DFT results

Q: What does PBEsol give for intermetallic V$_{7}$Al [Cmmm]?
A: The lowest zone-center optical phonon frequency (negative if imaginary) is 139.9 1/cm.

Task: estimate the PBEsol+U result for AgO$_{8}$S$_{2}$Zn [C2/m].
Answer: ε(0) 12

Task: estimate the PBEsol result for intermetallic Hf$_{2}$PdZn [Fm-3m].
Answer: atomic volume 18 Å3/atom

Q: What does r2SCAN give for the magnesium platinum germanide Mg$_{4}$Pt$_{7}$Ge$_{6}$ [Im-3m]?
A: The absorptive part of the interband relative permittivity at 3 eV is 15 and the absorptive part of the interband relative permittivity at 5 eV is 8.2.